{"formula": "GeBi4Te7", "sg": "P-3m1", "case": "under uniaxial strain of -2.4% in the [11-20] direction", "xc": "optB86b-vdW", "energy relative to the unstrained cell [meV/atom]": 3.128, "uniaxial stress, positive in tension [GPa]": -1.259}
{"formula": "RuLu2LiO6", "sg": "P21/c", "case": "uniaxial strain ∥ [010]: -2.4%, transverse dimensions constant", "xc": "PET-OMat-S (machine-learned potential)", "energy relative to the unstrained cell [meV/atom]": 5.630, "uniaxial stress, positive in tension [GPa]": -6.792}
{"formula": "distrontium cuprate", "sg": "Immm", "case": "+2.4% isotropic strain within the (001) plane", "xc": "SevenNet-0 (machine-learned potential)", "energy relative to the unstrained cell [meV/atom]": 8.034, "mean in-plane stress, positive in tension [GPa]": 3.456}
{"formula": "sodium cadmium phosphate", "sg": "I-4", "case": "+3% isotropic strain within the (100) plane", "xc": "r2SCAN", "energy relative to the unstrained cell [meV/atom]": 5.918, "mean in-plane stress, positive in tension [GPa]": 2.022}
{"formula": "LiNa4I5", "sg": "R-3m", "case": "-2% isotropic strain within the (11-20) plane", "xc": "SevenNet-l3i5 (machine-learned potential)", "energy relative to the unstrained cell [meV/atom]": 2.415, "mean in-plane stress, positive in tension [GPa]": -0.592}
{"formula": "AlGa5As4Sb2", "sg": "P3m1", "case": "+1.2% isotropic strain within the (0001) plane", "xc": "PBEsol", "energy relative to the unstrained cell [meV/atom]": 2.868, "mean in-plane stress, positive in tension [GPa]": 1.642}
{"formula": "indium(III) nitride", "sg": "F-43m", "case": "+6.75% shear, axes [110] and [001]", "xc": "MS-PBEl", "energy relative to the unstrained cell [meV/atom]": 17.16, "shear stress [GPa]": 5.275}
{"formula": "Mo2SSe2Te", "sg": "R3m", "case": "+1.2% biaxial strain in the (0001) plane", "xc": "rVV10", "energy relative to the unstrained cell [meV/atom]": 3.587, "mean in-plane stress, positive in tension [GPa]": 2.174}
{"formula": "CsCl-type iron monosilicide", "case": "-1% isotropic strain within the (110) plane", "xc": "HSE12s", "energy relative to the unstrained cell [meV/atom]": 3.157, "mean in-plane stress, positive in tension [GPa]": -5.274}
{"formula": "stannite-type CZTSe", "case": "+2% biaxial strain parallel to (110), zero out-of-plane strain", "xc": "LDA", "energy relative to the unstrained cell [meV/atom]": 8.415, "mean in-plane stress, positive in tension [GPa]": 3.041}
{"formula": "Zr3S2Se4", "sg": "P-3m1", "case": "-1% isotropic strain within the (0001) plane", "xc": "rVV10+SOC", "energy relative to the unstrained cell [meV/atom]": 2.153, "mean in-plane stress, positive in tension [GPa]": -1.351}
{"formula": "Sn2InPtBa", "sg": "Imm2", "case": "+1.6% isotropic strain within the (001) plane", "xc": "PET-OMAD-S (machine-learned potential)", "energy relative to the unstrained cell [meV/atom]": 2.930, "mean in-plane stress, positive in tension [GPa]": 1.128}
{"formula": "Hg5Se4Te", "sg": "R3m", "case": "under uniaxial strain of -1.2% in the [0001] direction", "xc": "r²SCAN+D3(BJ)-ATM", "energy relative to the unstrained cell [meV/atom]": 0.742, "uniaxial stress, positive in tension [GPa]": -0.640}
{"formula": "BiRb2CsF6", "sg": "R3", "case": "+1% isotropic strain within the (0001) plane", "xc": "r2SCAN", "energy relative to the unstrained cell [meV/atom]": 0.702, "mean in-plane stress, positive in tension [GPa]": 0.492}
{"formula": "copper germanium selenide", "sg": "Cmc21", "case": "-0.5% isotropic strain within the (010) plane", "xc": "PBEsol", "energy relative to the unstrained cell [meV/atom]": 0.450, "mean in-plane stress, positive in tension [GPa]": -0.622}
{"formula": "Sc2HfTe4", "sg": "Cmmm", "case": "+2% biaxial strain in the (001) plane", "xc": "SevenNet-0 (machine-learned potential)", "energy relative to the unstrained cell [meV/atom]": 4.042, "mean in-plane stress, positive in tension [GPa]": 1.125}